DFT results

Tl2ZnTe2 [Ibam] by r2SCAN+rVV10 -> magnetic moment per formula unit 0.00 μB
Li4ON2 [Imm2] by PBEsol -> magnetic moment per formula unit 0.00 μB
L12 Fe3Pt [Pm-3m] by PBE -> magnetic moment per formula unit 8.56 μB
EuZrS3 [Pnma] by r2SCAN -> magnetic moment per formula unit 0.00 μB